crystal & symmetry & method & effective density of valence states at 300 K [per cm³] & distance to the next valence band of its spin [eV] & distance to the valence top of the other spin [eV] \\
\hline
cubic Ra$_{2}$YbAmO$_{6}$ & Fm$\bar{3}$m & r2SCAN & 3.2e+20 & 0.03 & 0.03 \\
NiNb3(PO4)6 & P1 & r2SCAN+U & 3.8e+20 & 0.23 & 0.29 \\
monoclinic LiAmW$_{2}$O$_{8}$ & P2/c & r2SCAN & 4.8e+20 & 0.00 & 2.28 \\
KMn(PO4)2 & P-1 & r2SCAN+U & 3.5e+20 & 0.08 & 0.33 \\